DFT results

According to PET-OMat-S (machine-learned potential), ZrAg₃S₄ (P4̄3m) has a bulk modulus of 20 GPa.
According to HSE06, FeO (C2/m) has an electronic permittivity of 4.77, a refractive index of 2.18, a birefringence of 0.065, a reflectance below the gap of 0.138 and an electronic polarisability of 2.76 Å³ per formula unit. In the lab, FeO (Fm-3m) shows a refractive index of 2.32 (at 589 nm, approximate value). In the lab, FeO (rocksalt, Fm-3m) shows an electronic permittivity of 9.6 (nonstoichiometric Fe1-xO, infrared).
At the r²SCAN level, Rb₂SrAg₂H₆ (R3̄m) shows an energy above hull of 50 meV/atom, a cohesive energy of 2.32 eV/atom and a density of 3.74 g/cm³.
According to r2SCAN+rVV10, without spin-orbit coupling, over all directions, Sr₂PdO₃ (Immm) has an electron effective mass of 0.52 m_e.
At the r²SCAN level, Dy2Au2In (P4/mbm) shows a states at the Fermi level per eV per atom of its element (Dy 5d) of 0.87, a states at the Fermi level per eV per atom of its element (Au 5d) of 0.070, a states at the Fermi level per eV per atom of its element (In 5s) of 0.039 and a states at the Fermi level per eV per atom of its element (In 5p) of 0.48.
According to r²SCAN, Zr₂SiC (P6₃/mmc) has a density of 5.694 g/cm³, a mean distance to the nearest neighbour of 2.446 Å, a lattice constant a of 3.325 Å, a lattice constant c of 13.56 Å and a mean distance from the Si site to its 12 nearest neighbours of 3.085 Å.
At the GGA-PBEsol level, ScGaN2 (R-3m) (+1% uniaxial strain along [0001]) shows a lowest optical phonon at the zone centre (negative if imaginary) of 128.7 cm⁻¹, a mean lattice thermal conductivity at 300 K of 9.983 W/(m K), a lattice thermal conductivity across the c axis at 300 K of 10.81 W/(m K), a lattice thermal conductivity along the c axis at 300 K of 8.334 W/(m K) and a mean lattice thermal conductivity at 300 K with a single isotope of each element of 10.03 W/(m K).
At the r²SCAN level, Zr2ZnN (Cmcm) shows a formation energy of -1.15 eV/atom.
At the HSE06 + SOC level, free carriers (electrons) in Ti₉SnO₂₀ (C2/m) shows a highest power factor over relaxation time (300 K) of 25 ×10¹⁰ W/(m K² s), a highest power factor over relaxation time (600 K) of 40 ×10¹⁰ W/(m K² s) and a highest power factor over relaxation time (900 K) of 45 ×10¹⁰ W/(m K² s).
At the r2SCAN+SOC level, W_Nb in Sc₂NbSi₂ (P4/mbm) (1-in-6 replacement) shows a density of states within about 0.4 eV of the Fermi level of 0.722 states/eV per atom.
According to HSE06, Co2FeGa (Fm-3m) has an elastic constant C44 of 103.8 GPa, a largest spin moment on one atom of 3.217 μB, a Poisson's ratio (Hill average) of 0.230, a longitudinal speed of sound in a polycrystal of 4.692 km/s, a transverse speed of sound in a polycrystal of 2.778 km/s and an elastic Debye temperature of 400.5 K.
At the HSE12 level, CdSe (P4₂/mnm) ([110]–[001] shear strain: +1.2%) shows a calculated band gap of 1.95 eV. In the lab, unstrained CdSe (phase not stated) shows a band gap of 1.73 eV (bulk macrocrystals).